First-principles data

Calculations on ordered AlP0.25As0.5Sb0.25 in P-42m with DFT (PBEsol) yield a minimum optical phonon frequency ω_min at the Γ point (imaginary modes negative) of 79.63 1/cm, a directionally averaged linear coefficient of thermal expansion (CTE) at 300 K of 3.317 ppm/K, a Grüneisen coefficient at a temperature of 300 K of 0.450, a constant-pressure heat capacity (Cp) at 300 K of 44.04 J/(mol K) and a standard entropy at 298.15 K of 55.68 J/(mol K).
Calculations on Sr2CdO3 in P-3m1 with PET-OMAD-S (machine-learned potential) yield a minimum optical phonon frequency ω_min at the Γ point (imaginary modes negative) of 87.60 1/cm, a directionally averaged linear coefficient of thermal expansion (CTE) at 300 K of 11.89 ppm/K, a CTE perpendicular to c at 300 K of 11.94 ppm/K, a linear expansion coefficient α_∥c at 300 K of 11.81 ppm/K, a Grüneisen coefficient at a temperature of 300 K of 1.583 and a constant-pressure heat capacity (Cp) at 300 K of 136.14 J/(mol K).
With PET-OMAD-S (machine-learned potential), we obtain for fluorite CdF2 in Fm-3m a minimum optical phonon frequency ω_min at the Γ point (imaginary modes negative) of 217.8 1/cm, a directionally averaged linear coefficient of thermal expansion (CTE) at 300 K of 18.91 ppm/K, a Grüneisen coefficient at a temperature of 300 K of 2.107, a constant-pressure heat capacity (Cp) at 300 K of 69.96 J/(mol K) and a standard entropy at 298.15 K of 85.62 J/(mol K). Experiment gives CdF2 (Fm-3m) a linear thermal expansion coefficient of 21 10⁻⁶/K (fluorite, 298 K), a Grüneisen parameter of 2.45, a heat capacity of 66.9 J/(mol K) (298.15 K) and a standard entropy of 77.4 J/(mol K) (single crystal, 298 K).
Calculations on CdAlSbS in R3m with DFT (PBEsol) yield a minimum optical phonon frequency ω_min at the Γ point (imaginary modes negative) of 46.56 1/cm, a directionally averaged linear coefficient of thermal expansion (CTE) at 300 K of 6.170 ppm/K, a Grüneisen coefficient at a temperature of 300 K of 0.716, a constant-pressure heat capacity (Cp) at 300 K of 91.96 J/(mol K) and a standard entropy at 298.15 K of 138.60 J/(mol K).
Calculations on AgCu3 in Pmmm with PET-OMAD-S (machine-learned potential) yield a minimum optical phonon frequency ω_min at the Γ point (imaginary modes negative) of 111.3 1/cm, a directionally averaged linear coefficient of thermal expansion (CTE) at 300 K of 14.89 ppm/K, a Grüneisen coefficient at a temperature of 300 K of 2.052, a constant-pressure heat capacity (Cp) at 300 K of 97.56 J/(mol K) and a standard entropy at 298.15 K of 139.00 J/(mol K).
With PET-OMAD-S (machine-learned potential), we obtain for Sc2WB6 in P6/mmm a minimum optical phonon frequency ω_min at the Γ point (imaginary modes negative) of 210.5 1/cm, a directionally averaged linear coefficient of thermal expansion (CTE) at 300 K of 7.677 ppm/K, a Grüneisen coefficient at a temperature of 300 K of 1.763, a constant-pressure heat capacity (Cp) at 300 K of 143.73 J/(mol K) and a standard entropy at 298.15 K of 107.64 J/(mol K).
With PET-OMAD-S (machine-learned potential), we obtain for pyrite-type SiO2 in Pa-3 a minimum optical phonon frequency ω_min at the Γ point (imaginary modes negative) of 324.4 1/cm, a directionally averaged linear coefficient of thermal expansion (CTE) at 300 K of 5.060 ppm/K, a Grüneisen coefficient at a temperature of 300 K of 1.534, a constant-pressure heat capacity (Cp) at 300 K of 43.89 J/(mol K) and a standard entropy at 298.15 K of 25.845 J/(mol K). As measured, SiO2 (amorphous) has a linear thermal expansion coefficient of 0.5 10⁻⁶/K (298 K). As measured, SiO2 (phase not stated) has a standard entropy of 43.5 J/(mol K) (298 K). As measured, SiO2 (quartz, P3121) has a heat capacity of 44.7 J/(mol K) (single crystal, 300 K). As measured, SiO2 (α-quartz, P3121) has a Grüneisen parameter of 0.69 (single crystal, 298 K).
With DFT (PBEsol), we obtain for La2AsS in P4/mmm a minimum optical phonon frequency ω_min at the Γ point (imaginary modes negative) of 84.11 1/cm, a directionally averaged linear coefficient of thermal expansion (CTE) at 300 K of 9.822 ppm/K, a CTE perpendicular to c at 300 K of 9.921 ppm/K, a linear expansion coefficient α_∥c at 300 K of 9.624 ppm/K, a Grüneisen coefficient at a temperature of 300 K of 1.567 and a constant-pressure heat capacity (Cp) at 300 K of 97.64 J/(mol K).
Calculations on SrMg2O3 in Immm with DFT (PBEsol) yield a minimum optical phonon frequency ω_min at the Γ point (imaginary modes negative) of 107.5 1/cm, a directionally averaged linear coefficient of thermal expansion (CTE) at 300 K of 12.12 ppm/K, a Grüneisen coefficient at a temperature of 300 K of 1.606, a constant-pressure heat capacity (Cp) at 300 K of 120.42 J/(mol K) and a standard entropy at 298.15 K of 114.90 J/(mol K).
With PET-OMAD-S (machine-learned potential), we obtain for IrCu in P4/nmm a minimum optical phonon frequency ω_min at the Γ point (imaginary modes negative) of 118.7 1/cm, a directionally averaged linear coefficient of thermal expansion (CTE) at 300 K of 7.911 ppm/K, a Grüneisen coefficient at a temperature of 300 K of 1.828, a constant-pressure heat capacity (Cp) at 300 K of 47.94 J/(mol K) and a standard entropy at 298.15 K of 65.82 J/(mol K).
Calculations on TaRh in P4/mmm with DFT (r2SCAN) yield a minimum optical phonon frequency ω_min at the Γ point (imaginary modes negative) of 137.2 1/cm, a directionally averaged linear coefficient of thermal expansion (CTE) at 300 K of 8.116 ppm/K, a CTE perpendicular to c at 300 K of 10.72 ppm/K, a linear expansion coefficient α_∥c at 300 K of 2.909 ppm/K, a Grüneisen coefficient at a temperature of 300 K of 2.406 and a constant-pressure heat capacity (Cp) at 300 K of 49.80 J/(mol K).
Calculations on MgSi2 in R-3m with DFT (r2SCAN) yield a minimum optical phonon frequency ω_min at the Γ point (imaginary modes negative) of 170.6 1/cm, a directionally averaged linear coefficient of thermal expansion (CTE) at 300 K of 13.56 ppm/K, a CTE perpendicular to c at 300 K of 7.442 ppm/K, a linear expansion coefficient α_∥c at 300 K of 25.79 ppm/K, a Grüneisen coefficient at a temperature of 300 K of 1.485 and a constant-pressure heat capacity (Cp) at 300 K of 67.02 J/(mol K).
With DFT (r2SCAN), we obtain for YScAs2 in R-3m a minimum optical phonon frequency ω_min at the Γ point (imaginary modes negative) of 148.4 1/cm, a directionally averaged linear coefficient of thermal expansion (CTE) at 300 K of 9.860 ppm/K, a CTE perpendicular to c at 300 K of 10.03 ppm/K, a linear expansion coefficient α_∥c at 300 K of 9.511 ppm/K, a Grüneisen coefficient at a temperature of 300 K of 1.469 and a constant-pressure heat capacity (Cp) at 300 K of 95.64 J/(mol K).
With DFT (PBEsol), we obtain for CaScCuTe3 in Cmcm a minimum optical phonon frequency ω_min at the Γ point (imaginary modes negative) of 42.34 1/cm, a directionally averaged linear coefficient of thermal expansion (CTE) at 300 K of 17.02 ppm/K, a Grüneisen coefficient at a temperature of 300 K of 1.543, a constant-pressure heat capacity (Cp) at 300 K of 148.20 J/(mol K) and a standard entropy at 298.15 K of 250.08 J/(mol K).
Calculations on Ba2AuN in R3m with DFT (PBEsol) yield a minimum optical phonon frequency ω_min at the Γ point (imaginary modes negative) of 54.67 1/cm, a directionally averaged linear coefficient of thermal expansion (CTE) at 300 K of 13.03 ppm/K, a CTE perpendicular to c at 300 K of -0.327 ppm/K, a linear expansion coefficient α_∥c at 300 K of 39.74 ppm/K, a Grüneisen coefficient at a temperature of 300 K of 1.095 and a constant-pressure heat capacity (Cp) at 300 K of 97.16 J/(mol K).
With DFT (LDA), we obtain for cubic HgF2 a minimum optical phonon frequency ω_min at the Γ point (imaginary modes negative) of 214.3 1/cm, a directionally averaged linear coefficient of thermal expansion (CTE) at 300 K of 17.63 ppm/K, a Grüneisen coefficient at a temperature of 300 K of 2.297, a constant-pressure heat capacity (Cp) at 300 K of 70.86 J/(mol K) and a standard entropy at 298.15 K of 95.52 J/(mol K).
With DFT (r2SCAN), we obtain for Al5P2As3 in I-4m2 a minimum optical phonon frequency ω_min at the Γ point (imaginary modes negative) of 82.22 1/cm, a directionally averaged linear coefficient of thermal expansion (CTE) at 300 K of 3.537 ppm/K, a Grüneisen coefficient at a temperature of 300 K of 0.537, a constant-pressure heat capacity (Cp) at 300 K of 213.9 J/(mol K) and a standard entropy at 298.15 K of 246.3 J/(mol K).
With PET-OMAD-S (machine-learned potential), we obtain for NbVMo2 in Fm-3m a minimum optical phonon frequency ω_min at the Γ point (imaginary modes negative) of 192.2 1/cm, a directionally averaged linear coefficient of thermal expansion (CTE) at 300 K of 6.367 ppm/K, a Grüneisen coefficient at a temperature of 300 K of 1.561, a constant-pressure heat capacity (Cp) at 300 K of 93.36 J/(mol K) and a standard entropy at 298.15 K of 114.92 J/(mol K).
With DFT (PBEsol), we obtain for ordered In0.25Ga0.25Al0.5P in Amm2 a minimum optical phonon frequency ω_min at the Γ point (imaginary modes negative) of 60.01 1/cm, a directionally averaged linear coefficient of thermal expansion (CTE) at 300 K of 3.919 ppm/K, a Grüneisen coefficient at a temperature of 300 K of 0.569, a constant-pressure heat capacity (Cp) at 300 K of 43.04 J/(mol K) and a standard entropy at 298.15 K of 50.24 J/(mol K).
With DFT (PBEsol), we obtain for Al3BP2As2 in Pmm2 a minimum optical phonon frequency ω_min at the Γ point (imaginary modes negative) of 71.16 1/cm, a directionally averaged linear coefficient of thermal expansion (CTE) at 300 K of 3.588 ppm/K, a Grüneisen coefficient at a temperature of 300 K of 0.540, a constant-pressure heat capacity (Cp) at 300 K of 165.44 J/(mol K) and a standard entropy at 298.15 K of 180.00 J/(mol K).
With PET-OMAD-S (machine-learned potential), we obtain for PdAl2 in Fm-3m a minimum optical phonon frequency ω_min at the Γ point (imaginary modes negative) of 244.7 1/cm, a directionally averaged linear coefficient of thermal expansion (CTE) at 300 K of 6.303 ppm/K, a Grüneisen coefficient at a temperature of 300 K of 1.040, a constant-pressure heat capacity (Cp) at 300 K of 68.55 J/(mol K) and a standard entropy at 298.15 K of 83.13 J/(mol K).
Calculations on Sc2Se3 in C2/c with DFT (PBEsol) yield a minimum optical phonon frequency ω_min at the Γ point (imaginary modes negative) of 60.68 1/cm, a directionally averaged linear coefficient of thermal expansion (CTE) at 300 K of 11.89 ppm/K, a Grüneisen coefficient at a temperature of 300 K of 1.145, a constant-pressure heat capacity (Cp) at 300 K of 119.30 J/(mol K) and a standard entropy at 298.15 K of 171.65 J/(mol K).
With DFT (r2SCAN), we obtain for SnCoGe in F-43m a minimum optical phonon frequency ω_min at the Γ point (imaginary modes negative) of 153.1 1/cm, a directionally averaged linear coefficient of thermal expansion (CTE) at 300 K of 13.67 ppm/K, a Grüneisen coefficient at a temperature of 300 K of 2.082, a constant-pressure heat capacity (Cp) at 300 K of 74.16 J/(mol K) and a standard entropy at 298.15 K of 107.13 J/(mol K).
With PET-OMAD-S (machine-learned potential), we obtain for Nb2Ru in I4/mmm a minimum optical phonon frequency ω_min at the Γ point (imaginary modes negative) of 146.9 1/cm, a directionally averaged linear coefficient of thermal expansion (CTE) at 300 K of 7.346 ppm/K, a Grüneisen coefficient at a temperature of 300 K of 1.871, a constant-pressure heat capacity (Cp) at 300 K of 71.91 J/(mol K) and a standard entropy at 298.15 K of 100.68 J/(mol K).